Computed values

r²SCAN predicts that rhombohedral Ir2RuSc4 (R-3m) has an energy above hull (E_hull) of 40 meV per atom, an E_coh of 6.08 eV atom⁻¹, an electronic density of states at the Fermi level N(E_F) of 0.49 per eV per atom, a bare Sommerfeld coefficient of 8.05 mJ/(mol K²), a density ρ of 8.52 g cm⁻³ and an E_form (SOC) of -0.834 eV atom⁻¹.
r²SCAN predicts that hexagonal C2SiSnV4 (P-6m2) has an energy above hull (E_hull) of 117 meV per atom, an E_coh of 5.70 eV atom⁻¹, an electronic density of states at the Fermi level N(E_F) of 0.62 per eV per atom, a bare Sommerfeld coefficient of 11.76 mJ/(mol K²), a density ρ of 6.33 g cm⁻³ and an E_form (SOC) of -0.466 eV atom⁻¹.
r²SCAN predicts that cubic Cm (Fm-3m) has an energy above hull (E_hull) of 0.0 meV per atom, an E_coh of 3.78 eV atom⁻¹, an electronic density of states at the Fermi level N(E_F) of 1.09 per eV per atom, a bare Sommerfeld coefficient of 3.10 ×10⁻⁴ k_B/K per atom, a density ρ of 13.13 g cm⁻³ and a M_tot of 0.00 μB per formula unit.
r²SCAN gives tetragonal GaIrLa2Ni (P4/nmm) an energy above hull (E_hull) of 51 meV per atom, an E_coh of 5.13 eV atom⁻¹, an electronic density of states at the Fermi level N(E_F) of 0.69 per eV per atom, a bare Sommerfeld coefficient of 8.10 mJ/(mol K²), a density ρ of 8.42 g cm⁻³ and an E_form (SOC) of -0.614 eV atom⁻¹.
r²SCAN predicts that tetragonal Al4InLa5 (P4/mmm) has an energy above hull (E_hull) of 73 meV per atom, an E_coh of 4.07 eV atom⁻¹, an electronic density of states at the Fermi level N(E_F) of 0.30 per eV per atom, a bare Sommerfeld coefficient of 7.1 mJ/(mol K²) and a density ρ of 5.37 g cm⁻³.
r²SCAN gives tetragonal HfMnSi (I4/mmm) an energy above hull (E_hull) of 61 meV per atom, an E_coh of 5.42 eV atom⁻¹, an electronic density of states at the Fermi level N(E_F) of 0.60 per eV per atom, a bare Sommerfeld coefficient of 4.23 mJ/(mol K²), a density ρ of 9.39 g cm⁻³ and an E_form (SOC) of -0.665 eV atom⁻¹.
r²SCAN predicts that orthorhombic Ca2InZn2 (Cmmm) has an energy above hull (E_hull) of 28 meV per atom, an E_coh of 2.30 eV atom⁻¹, an electronic density of states at the Fermi level N(E_F) of 0.46 per eV per atom, a bare Sommerfeld coefficient of 5.45 mJ/(mol K²) and a density ρ of 4.50 g cm⁻³.
r2SCAN+rVV10 gives Na2Ag2PuTe4 (C2/m) an energy above hull (E_hull) of 18 meV per atom, an E_coh of 3.30 eV atom⁻¹, an electronic density of states at the Fermi level N(E_F) of 0.30 per eV per atom, a bare Sommerfeld coefficient of 6.48 mJ/(mol K²), a density ρ of 6.64 g cm⁻³ and an E_form (SOC) of -0.820 eV atom⁻¹.